Calculated properties

orthorhombic intermetallic NiPt₃ (#25) was studied in DFT (r2SCAN), where its 450 nm reflectance equals 63 %, its 550 nm reflectance equals 69 %, its 633 nm reflectance equals 72 % and its 650 nm reflectance equals 73 %.